Fe5Rh6Cu (Cmmm); r2SCAN meta-GGA; electronic density of states at the Fermi level N(E_F) 0.18 per eV per atom
La4Pd12Sn (Im-3m); r2SCAN meta-GGA; electronic density of states at the Fermi level N(E_F) 0.30 per eV per atom
MgPtGa2 (Cmcm); r2SCAN meta-GGA; electronic density of states at the Fermi level N(E_F) 0.32 per eV per atom
Ga3Al (Cmmm); r2SCAN meta-GGA; electronic density of states at the Fermi level N(E_F) 0.36 per eV per atom
Nb3VMo (C2/m); r2SCAN meta-GGA; electronic density of states at the Fermi level N(E_F) 0.91 per eV per atom
Li4RhH4 (I4/m); r2SCAN meta-GGA; electronic density of states at the Fermi level N(E_F) 0.13 per eV per atom
Hf2Ti3Bi2 (C2/m); r2SCAN meta-GGA; electronic density of states at the Fermi level N(E_F) 0.50 per eV per atom
BaNiPtIn2 (P4/nmm); r2SCAN meta-GGA; electronic density of states at the Fermi level N(E_F) 0.58 per eV per atom
NiPdPt (Cmcm); r2SCAN meta-GGA; electronic density of states at the Fermi level N(E_F) 0.79 per eV per atom
Ti2Ni9Pd (P4/mmm); r2SCAN meta-GGA; electronic density of states at the Fermi level N(E_F) 0.85 per eV per atom
Rh5ZnAl4 (P4/mmm); r2SCAN meta-GGA; electronic density of states at the Fermi level N(E_F) 0.16 per eV per atom
Fe3Ni6Zn (P21/m); r2SCAN meta-GGA; electronic density of states at the Fermi level N(E_F) 0.59 per eV per atom
ScMnPd2 (Fm-3m); r2SCAN meta-GGA; electronic density of states at the Fermi level N(E_F) 0.53 per eV per atom
Sc5Rh3 (P63/mcm); r2SCAN meta-GGA; electronic density of states at the Fermi level N(E_F) 0.95 per eV per atom
Ba2Ga2As2P (C2/m); r2SCAN+rVV10; electronic density of states at the Fermi level N(E_F) 0.15 per eV per atom
Sc10Sb3As3 (P-62m); r2SCAN meta-GGA; electronic density of states at the Fermi level N(E_F) 0.59 per eV per atom
Zn3Al9S16 (R3m); r2SCAN meta-GGA; electronic density of states at the Fermi level N(E_F) 0.11 per eV per atom
Am2TiO4 (I4/mmm); r2SCAN+U; electronic density of states at the Fermi level N(E_F) 0.23 per eV per atom
Y2MgCo5B2 (P4/mbm); r2SCAN meta-GGA; electronic density of states at the Fermi level N(E_F) 0.49 per eV per atom
WTe2 (C2/m); r2SCAN+rVV10; electronic density of states at the Fermi level N(E_F) 0.15 per eV per atom
Ba6PS2I3 (C2/m); r2SCAN+rVV10; electronic density of states at the Fermi level N(E_F) 0.42 per eV per atom
TiNi9As2 (P4/mmm); r2SCAN meta-GGA; electronic density of states at the Fermi level N(E_F) 0.60 per eV per atom
β-PaH3; r2SCAN meta-GGA; electronic density of states at the Fermi level N(E_F) 0.78 per eV per atom
Ti2NbAu (P4/mmm); r2SCAN meta-GGA; electronic density of states at the Fermi level N(E_F) 1.08 per eV per atom
RhAu2Bi8 (C2/m); r2SCAN+rVV10; electronic density of states at the Fermi level N(E_F) 0.47 per eV per atom
CaMgPd2Ga2 (P-3m1); r2SCAN meta-GGA; electronic density of states at the Fermi level N(E_F) 0.37 per eV per atom
Zr4NiPt (I422); r2SCAN meta-GGA; electronic density of states at the Fermi level N(E_F) 1.01 per eV per atom
Ag5In (Cmmm); r2SCAN meta-GGA; electronic density of states at the Fermi level N(E_F) 0.28 per eV per atom
NiPd3Sb12 (R-3); r2SCAN+rVV10; electronic density of states at the Fermi level N(E_F) 0.56 per eV per atom
Ca2MgAg3 (P-3m1); r2SCAN meta-GGA; electronic density of states at the Fermi level N(E_F) 0.51 per eV per atom
Zr8Co2Ru (C2/m); r2SCAN meta-GGA; electronic density of states at the Fermi level N(E_F) 0.73 per eV per atom
Sc3InSn2 (C2/c); r2SCAN meta-GGA; electronic density of states at the Fermi level N(E_F) 0.76 per eV per atom